Calculated properties

Calculations on Na2MnThSe4 in P2/m with r2SCAN+rVV10 yield an effective mass of electrons of 0.85 m_0.
Calculations on La2SiO5 in C2/c, No. 15 with HSE06 yield an effective mass of electrons of 0.68 m_0.
With r2SCAN+rVV10, we obtain for PaHTeSe in R3m, No. 160 an effective mass of electrons of 6.00 m_0.
Calculations on CaSeF in C2/m, No. 12 with r²SCAN (remark: doubtful) yield an effective mass of electrons of 0.83 m_0.
Calculations on CrPS4 in C2/m, No. 12 with r2SCAN+rVV10 yield an effective mass of electrons of 1.60 m_0.
Calculations on C26H26I2N2S3 in P-1, No. 2 with r2SCAN+D3(BJ) yield an effective mass of electrons of 1.68 m_0.
With rMS-RPBEl, we obtain for InBN2 in P3m1, No. 156 an effective mass of electrons of 0.16 m_0.
With AM05, we obtain for LiCa2AgCl6 in R3 (+2% biaxial strain in the (0001) plane) an effective mass of electrons of 0.53 m_0.
With r²SCAN, we obtain for RbTbO2 in R-3m, No. 166 an effective mass of electrons of 0.59 m_0.
With r2SCAN+rVV10, we obtain for C22H20N6NiS4 in P-1 an effective mass of electrons of 5.60 m_0.
Calculations on KCuThSe3 in Cmcm, No. 63 with r2SCAN+rVV10 yield an effective mass of electrons of 0.95 m_0.
Calculations on InGaAlN3 in P3m1 with PBEsol yield an effective mass of electrons of 0.13 m_0.
Calculations on Sc2AlN3 in Pmmm, No. 47 with MGGAC yield an effective mass of electrons of 0.30 m_0.
Calculations on Ba3As2S8 in P-3m1, No. 164 (biaxial ε_∥ = -0.75%, (0001) plane) with LDA yield an effective mass of electrons of 0.37 m_0.
Calculations on Na4ThMo4O16 in I41/a, No. 88 with r²SCAN yield an effective mass of electrons of 4.00 m_0.
Calculations on Pb3CdSe2Te2 in R3m, No. 160 with PBEsol yield an effective mass of electrons of 0.47 m_0.
With SOGGA, we obtain for InGeS3 in C2/m (at 1.5 GPa) an effective mass of electrons of 0.29 m_0.
Calculations on GeSiAs2 in Cm, No. 8 with HSE06 with spin-orbit coupling where it matters, over all directions yield an effective mass of electrons of 0.37 m_0.
With r²SCAN, we obtain for Sr6(BP4O16)(PO4) in I-4c2, No. 120 an effective mass of electrons of 0.58 m_0.
With r2SCAN+rVV10, we obtain for SiP in C2/m an effective mass of electrons of 0.50 m_0.
With r²SCAN, we obtain for KGdTe2O8 in Cmcm, No. 63 an effective mass of electrons of 0.55 m_0.
With r²SCAN, we obtain for CaSnO3 in R-3c, No. 167 an effective mass of electrons of 0.41 m_0.
With vdW-DF, we obtain for RuO4 in C2/c, No. 15 (ε_biax = -3% in the (100) plane, all other strains zero) an effective mass of electrons of 2.38 m_0.
With r²SCAN, we obtain for Al5PSb4 in R3m (+0.5% biaxial strain in the (0001) plane) an effective mass of electrons of 0.18 m_0.
Calculations on MgMnSiO4 olivine with r2SCAN+U yield an effective mass of electrons of 0.43 m_0.
Calculations on RbAgCaCl4 in P21/m with r2SCAN+rVV10 yield an effective mass of electrons of 0.49 m_0.
With r²SCAN, we obtain for SrCrO4 in Cmcm an effective mass of electrons of 1.70 m_0.
Calculations on Ba4ZrSe6 in R-3c, No. 167 with r2SCAN+rVV10 yield an effective mass of electrons of 1.60 m_0.
With r2SCAN+rVV10, we obtain for Y3AlTe6 in Cmc21 an effective mass of electrons of 0.54 m_0.
Calculations on Cd2GeSiN4 in I-4 with PBEsol yield an effective mass of electrons of 0.21 m_0.
With r²SCAN, we obtain for RaCuTe2O7 in Ama2, No. 40 an effective mass of electrons of 2.30 m_0.
With r2SCAN+rVV10, we obtain for UO2I in Cmcm an effective mass of electrons of 17.00 m_0.